NiTeSe4 (C2/m)
functional: r2SCAN+rVV10
calculated energy band gap: 0.00 eV

RbGaPH (P3m1)
functional: PBEsol
volume per atom: 20.8 Å3/atom

lithium thallium indium chloride (LiTlInCl6) (P312)
functional: r2SCAN+rVV10
size of the spin moment per thallium atom with spin-orbit interaction included: 0.19 Bohr magnetons

La5SiTe4 (I4/m)
functional: r2SCAN, from the optical spectrum
plasma frequency of the conduction electrons: 3.76 eV

Rb2ThI5Br (I4mm)
functional: r2SCAN+rVV10
electron DOS effective mass: 2.6 m₀
300 K effective density of conduction-band states NC: 1e+20 cm⁻³
energy difference between the first and second conduction bands: 0.02 eV
hole effective mass: 1.1 m₀
valence band DOS mass: 3.7 m₀
effective density of states in the valence band at 300 K: 1.8e+20 cm⁻³

C11H13ClN2O5S (P-1)
functional: r2SCAN+rVV10
ΔE_hull: 374 meV atom⁻¹
cohesive energy per atom: 4.59 eV/atom
ρ: 1.67 g/cm³

Sr3Ca5Mn7TiO24 (Cm)
functional: r2SCAN+U shifted to the HSE06 gap
calculated onset energy in excess of the band gap Eg: 0.46 eV
photon energy at which the direct absorption coefficient reaches 10 μm⁻¹: 2.66 eV
direct-transition absorption coefficient α(589 nm): 0.00 per μm
theoretical maximum power conversion efficiency of a 0.5 μm thick solar cell from direct absorption: 10.9 %

YMgZn2Ga2 intermetallic (P-3m1)
functional: r2SCAN
Im ε_inter at ħω = 0.5 eV: 32
Im ε_inter at ħω = 0.75 eV: 15
Im ε_inter at ħω = 1 eV: 15
Im ε_inter at ħω = 1.25 eV: 19
Im ε_inter at ħω = 1.5 eV: 26
Im ε_inter at ħω = 2 eV: 23

Ge2Si (P-3m1), biaxially strained by +1.5% in the (0001) plane, cell otherwise fixed
functional: HSE06
calculated Eg (direct): 0.954 eV

TaPtGa (F-43m), Sn on Ga's site
functional: DD-RSH-CAM
remark: further charges may be stable
(+/0) donor level above the valence band: 1.25 eV
(+/0) donor level below the conduction band: 0.00 eV

iron aluminum germanide (Fe4AlGe) (C2/m)
functional: r2SCAN
calculated energy band gap: 0.00 eV

RhSi (P21/c), (10-2) surface, ending in Si over Rh
functional: r2SCAN
electron work function: 4.79 eV

CaBrCl (calcium bromide chloride) (Cmmm)
functional: PET-MAD-S 1.6 (machine-learned potential)
lowest zone-center optical phonon frequency (negative if imaginary): 10.26 cm^-1

Hf6Rh7Al16 intermetallic (Fm-3m), (110) surface plane, top layer a half layer of Al, then Hf2Rh3Al8
functional: r2SCAN
electron work function: 4.39 eV

In3SiF7 (Cm)
functional: r2SCAN+rVV10 shifted to the HSE06 gap
static refractive index n(0): 1.98
optical permittivity ε_opt: 3.93
index of refraction at 589 nm: 2.12
Δn (long-wavelength limit): 0.128
birefringence at a wavelength of 589 nm: 0.191
Abbe number: 8.4

C8H40N4O16P4 (P21/c), (011) surface, ending in H (out of 4 H) over CH2 (out of CH3O2), H (out of HN), half a plane of H, H, C, N (out of HN), HO2 (out of CH3O2), 2 H, H, 3 H (out of 4 H) and CO
functional: r2SCAN+rVV10
half the trace of the surface stress tensor (tensile positive): 0.0 N/m

lanthanum rhodium germanide (La3Rh4Ge4) (I-43m)
functional: r2SCAN
Im ε_inter at ħω = 0.5 eV: 33
Im ε_inter at ħω = 0.75 eV: 31
Im ε_inter at ħω = 1 eV: 31
Im ε_inter at ħω = 1.25 eV: 24
Im ε_inter at ħω = 1.5 eV: 25
Im ε_inter at ħω = 2 eV: 17

CeAg2UO2Se2 (P4mm)
functional: r2SCAN
per-atom electron population of the occupied Se(4p) states: 4.7
mean energy of the filled selenium 4p states measured from the Fermi level: -4.45 eV

IrCu2Al3 intermetallic (P4/mmm), v_Cu^0 defect, pure-element reservoirs, 24-atom supercell
functional: HSE06
remark: doubtful: it includes the strain energy of another functional's geometry
formation enthalpy: 0.14 eV

calcium tin nitride (Ca5Sn2N6) (C2/m)
functional: r2SCAN
elastic constant C11: 140 GPa
elastic constant C12: 43.7 GPa
elastic constant C13: 47.7 GPa
elastic constant C22: 163 GPa
elastic constant C23: 37.7 GPa
elastic constant C33: 173 GPa

Hf2ZnGa intermetallic (Amm2)
functional: r2SCAN
G: 73.2 GPa
E: 185 GPa
Poisson ratio: 0.26
ρ: 11.2 g/cm³
hydrostatic bulk modulus: 129 GPa
universal anisotropy index A^U: 1.1

TiV8 (I4/mmm)
functional: r2SCAN
d ln M/d ln V: 12.0
hydrostatic bulk modulus: 134 GPa

ZrTi4Zn intermetallic (P4/mmm)
functional: r2SCAN
average atomic basin volume of zirconium from Bader analysis: 22.7 Å^3
average atomic basin volume of zinc from Bader analysis: 19.5 Å^3

MnPS4 (C2/m)
functional: r2SCAN+rVV10
r.m.s. amplitude of vibration of manganese parallel to the a axis at 298 K: 0.091 Å
√⟨u_b²⟩ of Mn at 298 K: 0.065 Å
rms displacement of Mn along c at 298 K: 0.064 Å
r.m.s. amplitude of vibration of phosphorus parallel to the a axis at 298 K: 0.095 Å
√⟨u_b²⟩ of P at 298 K: 0.076 Å
rms displacement of P along c at 298 K: 0.077 Å

Ta2WMn (Fm-3m), (110) surface, 8.8 Å film
functional: PET-OMat-S (machine-learned potential)
surface energy γ: 2.70 J m-2

Ba2BiSbS5 (Cmc21), holes
functional: r2SCAN+SOC
remark: The undoped crystal's own electrons and holes change the coefficient by 10 μV/K or more up to 10²⁰ per cm³ at 300 K, up to 10²⁰ at 600 K and up to 10²⁰ at 900 K, and the second set's often at heavier doping and lower temperature too. Those values hang on the gap, and on giving electrons and holes the same relaxation time. r2SCAN can close a real gap. HSE06 gives these bands a gap of 0.22 eV
600 K Seebeck coefficient when doped to 1e+18 carriers per cubic centimeter: 27 uV/K
600 K Seebeck coefficient when doped to 1e+19 carriers per cubic centimeter: 39 uV/K
600 K Seebeck coefficient when doped to 1e+20 carriers per cubic centimeter: 112 uV/K

cuprite (copper(I) oxide), electrons as charge carriers
functional: r2SCAN+SOC
remark: The undoped crystal's own electrons and holes change the coefficient by 10 μV/K or more up to 10¹⁹ per cm³ at 900 K, and the second set's often at heavier doping and lower temperature too. Those values hang on the gap, and on giving electrons and holes the same relaxation time. r2SCAN usually makes a gap too narrow. HSE06 gives these bands a gap of 1.92 eV
maximum power factor per unit relaxation time (PF/τ) at 300 K: 4.1 ×10¹⁰ W/(m K² s)
maximum power factor per unit relaxation time (PF/τ) at 600 K: 11 ×10¹⁰ W/(m K² s)
maximum power factor per unit relaxation time (PF/τ) at 900 K: 21 ×10¹⁰ W/(m K² s)

amorphous La0.7Al0.3O0.91N0.39 on monolayer MoTe2
functional: dielectric-dependent PBE0
remark: a learned potential made the glass; this method failed its lab check
calculated Eg of the dielectric: 3.616 eV

GeTcO4 (Cmmm)
functional: r2SCAN
G: 116 GPa
E: 300 GPa

monoclinic zinc tungstate, N_O defect, Wyckoff position 4g (0.24, 0.12, 0.6)
functional: r2SCAN with HSE06 band edges
remark: further charges may be stable
unpaired electron number in the q = +3 state: 0.00
unpaired electron number in the q = +2 state: 1
unpaired electron number in the q = -1 state: 0.00

SrAg4 intermetallic (I4/mmm)
functional: PBEsol
lowest zone-center optical phonon frequency (negative if imaginary): 61.47 cm^-1

cesium potassium zirconium fluoride (CsKZrF6) (P312)
functional: LAK
calculated Eg (direct): 7.237 eV